Computed values

Li2YIn in Fm-3m, no. 225; DFT (r2SCAN); Y 4d PDOS per atom integrated over occupied states 2.2; occupied Y 4d band centre relative to EF -1.40 eV; In 5s PDOS per atom integrated over occupied states 1.2; occupied In 5s band centre relative to EF -5.66 eV; In 5p PDOS per atom integrated over occupied states 3.1; occupied In 5p band centre relative to EF -1.53 eV